{"formula": "Pb₄Lu₂O₇", "sg": "P4̄2m, tetragonal", "xc": "r²SCAN with independent particles and HSE06's gap, at long wavelengths", "long-wavelength birefringence in the independent-particle approximation": 0.110, "index of refraction n(λ → ∞) at the independent-particle level": 2.34}